| crystal | symmetry | theory | remark | result |
|---|---|---|---|---|
| AlPO$_4$ (aluminum orthophosphate) | #4 | r²SCAN | signs depend on the cell's orientation | SHG coefficient d$_{16}$ 0.22 pm/V; SHG coefficient d$_{22}$ -0.14 pm/V; SHG coefficient d$_{14}$ -0.09 pm/V; SHG coefficient d$_{23}$ -0.02 pm/V |
| CsIO3 | R3m | r²SCAN | signs depend on the cell's orientation | SHG coefficient d$_{31}$ 4.57 pm/V; SHG coefficient d$_{33}$ 4.42 pm/V; SHG coefficient d$_{22}$ -2.99 pm/V |
| C$_4$KLaN$_8$Si | #18 | r²SCAN | signs depend on the cell's orientation | SHG coefficient d$_{14}$ -1.12 pm/V |
| B$_3$Be$_3$F$_4$LiO$_9$Sr$_3$ | #160 | r²SCAN | signs depend on the cell's orientation | SHG coefficient d$_{22}$ 1.12 pm/V; SHG coefficient d$_{33}$ 0.46 pm/V; SHG coefficient d$_{31}$ -0.04 pm/V |
| SiTe2 | I-42d | r²SCAN | signs depend on the cell's orientation | SHG coefficient d$_{14}$ 70.3 pm/V |
| RbIO$_3$ (rubidium iodate) | #160 | r²SCAN | signs depend on the cell's orientation | SHG coefficient d$_{31}$ 6.78 pm/V; SHG coefficient d$_{33}$ 6.69 pm/V; SHG coefficient d$_{22}$ -4.10 pm/V |
| C$_7$H$_3$N$_2$NaO$_6$ | #152 | r²SCAN | signs depend on the cell's orientation | SHG coefficient d$_{11}$ 2.12 pm/V |
| BF$_{22}$K$_3$Na$_4$Si$_3$ | #44 | r²SCAN | signs depend on the cell's orientation | SHG coefficient d$_{31}$ 0.11 pm/V; SHG coefficient d$_{32}$ -0.10 pm/V; SHG coefficient d$_{33}$ 0.00 pm/V |
| ZnAl2TeSe3 | P1 | r²SCAN | signs depend on the cell's orientation | SHG coefficient d$_{14}$ 19.4 pm/V; SHG coefficient d$_{11}$ 4.02 pm/V; SHG coefficient d$_{32}$ 3.75 pm/V; SHG coefficient d$_{13}$ 3.23 pm/V; SHG coefficient d$_{33}$ 2.62 pm/V; SHG coefficient d$_{31}$ -2.02 pm/V |
| MgSiP$_2$ (magnesium silicon diphosphide) | #33 | r²SCAN | signs depend on the cell's orientation | SHG coefficient d$_{33}$ 31.3 pm/V; SHG coefficient d$_{32}$ -20.2 pm/V; SHG coefficient d$_{31}$ -20.0 pm/V |
| melilite-type Ca$_2$Ge$_2$O$_7$Zn | - | r²SCAN | signs depend on the cell's orientation | SHG coefficient d$_{14}$ 0.25 pm/V |
| ordered Hf$_{0.875}$Ti$_{0.125}$O$_2$ | #1 | r²SCAN | signs depend on the cell's orientation | SHG coefficient d$_{31}$ -0.51 pm/V; SHG coefficient d$_{14}$ -0.42 pm/V; SHG coefficient d$_{32}$ 0.37 pm/V; SHG coefficient d$_{33}$ 0.15 pm/V |